Calculated properties

When Au2 Sc1 Ti1 (space group P4/mmm) is calculated with r2SCAN (remark: another spin order may be lower), the magnetic moment is 1.50 μB per formula unit. We ran r2SCAN on In2 Rh2 Sn1 (space group Immm) and found that its magnetic moment is 0.00 μB per formula unit. When Co7O8 (space group I-4m2) is calculated with r2SCAN+U, the magnetic moment is 7.00 μB per formula unit. We ran PBEsol+SOC on dimanganese arsenide (space group F-43m) (remark: doubtful) and found that its magnetic moment is 1.00 μB per formula unit. We ran r2SCAN on Al1 Fe8 Ta2 Ti1 (space group P3m1) and found that its magnetic moment is 15.92 μB per formula unit. When Sc2SnO2 (space group I4/mmm) is calculated with r2SCAN+rVV10, the magnetic moment is 0.00 μB per formula unit. When Fe1 Li1 Mn1 O4 (space group Imma) is calculated with r2SCAN, the magnetic moment is 7.79 μB per formula unit. When Al3 Fe2 Ni1 (space group P4/mmm) is calculated with LDA (remark: another spin order may be lower), the magnetic moment is 0.65 μB per formula unit. When Ta2Cr3Fe (space group R-3m) is calculated with PBEsol, the magnetic moment is 1.27 μB per formula unit. When Au2 Ce1 Ga2 (space group I4/mmm) is calculated with OFR2 (remark: another spin order may be lower), the magnetic moment is 0.98 μB per formula unit. When Cs3 N2 Pr1 (space group P-421m) is calculated with r2SCAN (remark: 4f moments left out), the magnetic moment is 0.00 μB per formula unit. We ran r2SCAN+rVV10 on In5AsP4 (space group I-4) and found that its magnetic moment is 0.00 μB per formula unit. We ran r2SCAN on As2 Ca3 O6 (space group R-3) and found that its magnetic moment is 0.00 μB per formula unit. When Au2 Co1 Fe6 (space group P4/nmm) is calculated with r2SCAN (remark: the magnetic order is undecided), the magnetic moment is 18.26 μB per formula unit. When Ba2 S3 Zn1 (space group Pnma) is calculated with r2SCAN+rVV10, the magnetic moment is 0.00 μB per formula unit. When Bi3 Li1 Ni3 Zr2 (space group Imm2) is calculated with r2SCAN+rVV10, the magnetic moment is 0.00 μB per formula unit.